Computed values

r2SCAN+rVV10 predicts that amorphous Ge32Te35S33 (at.%) (remark: a learned potential made the glass; this method failed its lab check; its conductivities tend to be low) has a diffuson thermal conductivity (Allen-Feldman) at 300 K of 0.142 W m-1 K-1 and a coefficient of thermal diffusivity at 300 K of 0.112 mm²/s.
r2SCAN predicts that La2CuZn3Ge4 (P-4m2) has a plasma frequency of 4.77 eV, an rms band velocity at the Fermi level of 8.94 ×10⁵ m/s, a product of resistivity and mean free path of 22.5 ×10⁻¹⁶ Ω m², a minimum plasma frequency of 1.67 eV, a maximum Drude plasma frequency of 5.72 eV and a ρλ along the most favorable axis of 16.1 ×10⁻¹⁶ Ω m².
r2SCAN predicts that La4NiIr (C2/m) has a V/N of 32.2 Å3/atom.
r2SCAN gives Sr2HfPd3Sb4 (P-4m2) a bulk resistivity times mean free path along the axis where the product is largest of 124 ×10⁻¹⁶ Ω m².